1. lithium magnesium aluminum oxide (LiMg₂AlO₄) (space group Cmmm, No. 65): DFT-r2SCAN cell volume (Z = 2) 139.2 Å³, volume per atom 8.700 Å³
2. Nb-Co-Al compound NbCo₂Al₅ (space group I4/mmm, No. 139): PET-OMat-S (machine-learned potential) volume of the conventional unit cell 222.5 Å³, number of formula units Z 2
3. Be₂SiCN₄ (space group I2₁2₁2₁, No. 24): rMS-RPBEl unit cell volume 244.4 Å³, number of atoms in the cell 32
4. trigonal Te (space group P3121): DFT-PBE volume of the conventional unit cell (3 atoms) 105.0 Å³
5. Na3Pd (space group I4/mmm): DFT-PBEsol unit cell volume (8 atoms) 180.5 Å³
6. Th₃MnSb₄N₂ (space group P4/nmm, No. 129): DFT-r2SCAN unit cell volume 490.6 Å³, number of formula units Z 2
7. BeZn2Te3 (space group Imm2): DFT-r2SCAN conventional cell volume (Z = 2) 317.6 Å³
8. strontium aluminum titanium oxide (SrAl₂TiO₆) (space group I-42m, No. 121): DFT-r2SCAN unit cell volume 197.7 Å³, number of atoms in the cell 20
9. indium aluminum sulfide (In₄Al₂S₉) (space group P2₁, No. 4): r2SCAN+rVV10 volume of the conventional unit cell (Z = 2) 683.4 Å³
10. TiIr (space group Pm-3m): DFT-PBEsol cell volume 29.36 Å³, number of atoms in the cell 2, volume per atom 14.68 Å³
11. potassium silver carbide (KAgC₂) (space group P4/mmm, No. 123): DFT-r2SCAN volume of the unit cell 95.76 Å³, number of formula units Z 1
12. Fe3Al2Sn (space group P-3m1): DFT-r2SCAN unit cell volume (6 atoms) 82.78 Å³